Simulation summary

## PrRhO3 in Pnma, temperature: 300
r²SCAN+rVV10 results
maximum directional lattice thermal conductivity at 300 K from the Boltzmann transport equation with r2SCAN: 8.39 W/mK
lattice contribution to the thermal conductivity at 300 K (directional average, single isotope per element, r2SCAN + BTE): 7.89 W/mK
relative weight of four-phonon processes in the scattering of heat-conducting phonons at 300 K (r2SCAN Boltzmann transport): 6.0 %
phonon MFP at 50% of cumulative κL at 300 K from the Boltzmann transport equation with r2SCAN: 28.6 nm
BTE-calculated LTC along the a axis at 300 K using r2SCAN: 8.39 W/mK
lattice contribution to the thermal conductivity along b at 300 K (Boltzmann transport, r2SCAN meta-GGA): 7.40 W/mK

## orthorhombic K2SnO3 in Pnma, No. 62
r²SCAN+rVV10 results
maximum directional lattice thermal conductivity at 300 K from the Boltzmann transport equation with r2SCAN: 2.48 W/mK

## tetragonal LiCu2TaTe4 in P-42m, No. 111, temperature: 300
r²SCAN+rVV10 results
maximum directional lattice thermal conductivity at 300 K from the Boltzmann transport equation with r2SCAN: 6.05 W/mK
lattice contribution to the thermal conductivity at 300 K (directional average, single isotope per element, r2SCAN + BTE): 5.17 W/mK
relative weight of four-phonon processes in the scattering of heat-conducting phonons at 300 K (r2SCAN Boltzmann transport): 16.9 %
phonon MFP at 50% of cumulative κL at 300 K from the Boltzmann transport equation with r2SCAN: 124.2 nm
BTE-calculated LTC along the a axis at 300 K using r2SCAN: 6.05 W/mK
lattice contribution to the thermal conductivity along b at 300 K (Boltzmann transport, r2SCAN meta-GGA): 6.05 W/mK

## diopside (CaMgSi2O6) in C2/c
DFT-r2SCAN results
maximum directional lattice thermal conductivity at 300 K from the Boltzmann transport equation with r2SCAN: 10.69 W/mK

## tetragonal Li2MgCdP2 in I-42d, No. 122, temperature: 300
DFT-r2SCAN results
maximum directional lattice thermal conductivity at 300 K from the Boltzmann transport equation with r2SCAN: 2.94 W/mK
lattice contribution to the thermal conductivity at 300 K (directional average, single isotope per element, r2SCAN + BTE): 2.97 W/mK
relative weight of four-phonon processes in the scattering of heat-conducting phonons at 300 K (r2SCAN Boltzmann transport): 4.6 %
phonon MFP at 50% of cumulative κL at 300 K from the Boltzmann transport equation with r2SCAN: 85.5 nm
BTE-calculated LTC along the a axis at 300 K using r2SCAN: 2.94 W/mK
lattice contribution to the thermal conductivity along b at 300 K (Boltzmann transport, r2SCAN meta-GGA): 2.94 W/mK

## tetragonal In4SnSe8 in P-4, No. 81, temperature: 300, grain: 20
r²SCAN+rVV10 results
maximum directional lattice thermal conductivity at 300 K from the Boltzmann transport equation with r2SCAN: 1.35 W/mK
lattice contribution to the thermal conductivity at 300 K (directional average, single isotope per element, r2SCAN + BTE): 1.35 W/mK
relative weight of four-phonon processes in the scattering of heat-conducting phonons at 300 K (r2SCAN Boltzmann transport): 17.5 %
phonon MFP at 50% of cumulative κL at 300 K from the Boltzmann transport equation with r2SCAN: 31.3 nm
BTE-calculated LTC along the a axis at 300 K using r2SCAN: 1.35 W/mK
lattice contribution to the thermal conductivity along b at 300 K (Boltzmann transport, r2SCAN meta-GGA): 1.35 W/mK

## tetragonal HoBi(AsO4)2 in I-4m2, No. 119
DFT-r2SCAN results
maximum directional lattice thermal conductivity at 300 K from the Boltzmann transport equation with r2SCAN: 6.58 W/mK

## monoclinic Cu2HgSiTe3S in Cm, No. 8
r²SCAN+rVV10 results
maximum directional lattice thermal conductivity at 300 K from the Boltzmann transport equation with r2SCAN: 1.48 W/mK

## trigonal MgCd7O8 in P3m1, No. 156
DFT-r2SCAN results
maximum directional lattice thermal conductivity at 300 K from the Boltzmann transport equation with r2SCAN: 7.66 W/mK

## tetragonal CaPb4Se5 in I4/m, No. 87, temperature: 300
r²SCAN+rVV10 results
maximum directional lattice thermal conductivity at 300 K from the Boltzmann transport equation with r2SCAN: 1.60 W/mK
lattice contribution to the thermal conductivity at 300 K (directional average, single isotope per element, r2SCAN + BTE): 1.49 W/mK
relative weight of four-phonon processes in the scattering of heat-conducting phonons at 300 K (r2SCAN Boltzmann transport): 10.5 %
phonon MFP at 50% of cumulative κL at 300 K from the Boltzmann transport equation with r2SCAN: 26.6 nm
BTE-calculated LTC along the a axis at 300 K using r2SCAN: 1.44 W/mK
lattice contribution to the thermal conductivity along b at 300 K (Boltzmann transport, r2SCAN meta-GGA): 1.44 W/mK

## LuGaO3 in P63cm
DFT-r2SCAN results
maximum directional lattice thermal conductivity at 300 K from the Boltzmann transport equation with r2SCAN: 17.25 W/mK